We ran DFT-r2SCAN on Ca2N4NbZr (space group No. 10) and found that its quadrupole coupling size (Nb) is 20.2 MHz and its highest NQR line (Nb) is 3.18 MHz.